Calculated properties

| Compound | Symmetry | Functional | Remark | Result |
|---|---|---|---|---|
| Ru5CuAl6 | Immm | DFT (r2SCAN) | - | unit cell volume 316.6 Å³; number of formula units Z 2 |
| C5H7I2N5 | Pnma | r²SCAN+D3(BJ)+SOC | - | unit cell volume 1014 Å³; number of atoms in the cell 76 |
| yttrium copper magnesium sulfide Y2Cu2MgS5 | I4/mmm | r²SCAN+rVV10 | - | unit cell volume 400.2 Å³; number of atoms in the cell 20 |
| Cu2CdSnSe2Te2 | Fmm2 | DFT (PBEsol) | - | unit cell volume (Z = 4) 852.7 Å³ |
| cesium rubidium palladium germanide CsRbPdGe2 | P-6m2 | DFT-LDA | - | unit cell volume (5 atoms) 202.6 Å³; volume per atom 40.51 Å³ |
| copper niobium oxide CuNb3O8 | P-1 | DFT (PBEsol) | - | unit cell volume 327.1 Å³; number of formula units Z 2; volume per atom 13.63 Å³ |
| Hf4AuC2S | P-6m2 | MACE-MPA-0 (machine-learned potential) | - | unit cell volume 126.6 Å³; number of formula units Z 1 |
| nickel oxide Ni5O8 | R-3m | DFT (r2SCAN) | - | unit cell volume (hexagonal axes) 394.3 Å³; number of formula units Z 3 |
| scandium aluminum nitride Sc3AlN4 | R-3m | PET-OMat-S (machine-learned potential) | - | unit cell volume (hexagonal axes) 258.2 Å³; number of formula units Z 3 |
| MnRuF6 | R-3 | DFT (r2SCAN) | - | unit cell volume (hexagonal axes) 309.6 Å³; number of atoms in the cell 24 |
| intermetallic Sr2Pd2Sn | Fdd2 | r²SCAN+rVV10 | - | unit cell volume (Z = 8) 1018 Å³ |
| Al8P7Sb | Cm | PBE+D3(BJ) | - | unit cell volume (32 atoms) 686.2 Å³; volume per atom 21.44 Å³ |
| anatase TiO2 | - | DFT (r2SCAN) | - | unit cell volume (12 atoms) 137.4 Å³ |
| Cs4HF2Br | Pmmm | DFT (r2SCAN) | - | unit cell volume 275.1 Å³; number of atoms in the cell 8 |
| intermetallic Y3Cu5 | Pnma | DFT (r2SCAN) | - | unit cell volume 599.0 Å³; number of formula units Z 4; volume per atom 18.72 Å³ |
| LiAl4InS4Se4 | P-42m | DFT (PBEsol) | - | unit cell volume (Z = 1) 321.4 Å³; volume per atom 22.96 Å³ |
| lanthanum manganese iron oxide La2MnFeO6 | R-3 | DFT (PBEsol) | not the ground state | unit cell volume (hexagonal axes) 348.6 Å³; number of atoms in the cell 30; volume per atom 11.62 Å³ |
| SrCu2P2 | I4/mmm | DFT (r2SCAN) | - | unit cell volume 166.3 Å³; number of formula units Z 2 |
| Cs2SeS2 | Cmc21 | SevenNet-0 (machine-learned potential) | - | unit cell volume 760.6 Å³; number of formula units Z 4; volume per atom 38.03 Å³ |
| C15 NbCr2 | Fd-3m | r²SCAN0 | - | unit cell volume 388.3 Å³; number of formula units Z 8 |
| tin platinum selenide Sn3PtSe8 | P-3m1 | DFT-LDA | - | unit cell volume 281.4 Å³; number of formula units Z 1 |
| Bi4SSe5 | C2/m | DFT (r2SCAN) | - | unit cell volume 614.2 Å³; number of formula units Z 2 |
| KCoO2 | I-42d | DFT (PBE) | - | unit cell volume (16 atoms) 242.1 Å³; volume per atom 15.13 Å³ |
| TaWMoS6 | P3m1 | rVV10 | - | unit cell volume (Z = 1) 169.8 Å³; volume per atom 18.87 Å³ |
| platinum fluoride PtF2 | P42/mnm | DFT-LDA | doubtful: a missing or small moment may come from starting with too little spin, or none | unit cell volume 79.48 Å³; number of atoms in the cell 6; volume per atom 13.25 Å³ |
| VMoCr2 | P4/mmm | DFT (r2SCAN) | - | unit cell volume (4 atoms) 52.96 Å³; volume per atom 13.24 Å³ |
| Y4AsTe2Se | P2/m | r²SCAN+rVV10 | - | unit cell volume 211.9 Å³; number of formula units Z 1 |
| Rb2PtSe2 | Immm | DFT (PBEsol) | - | unit cell volume (10 atoms) 286.0 Å³; volume per atom 28.60 Å³ |
| LaYMn2Co2P4 | C222 | DFT-LDA | - | unit cell volume 283.5 Å³; number of formula units Z 2 |
| potassium lithium manganese oxide K11LiMn4O16 | I-42m | r²SCAN+U | - | unit cell volume 1066 Å³; number of atoms in the cell 64 |
| molybdenum iodide MoI2 | Cmce | SCAN | - | unit cell volume (72 atoms) 2683 Å³; volume per atom 37.27 Å³ |
| ruthenium palladium cobalt germanide RuPdCo2Ge4 | Pm | PET-OMat-S (machine-learned potential) | - | unit cell volume 116.9 Å³; number of formula units Z 1; volume per atom 14.61 Å³ |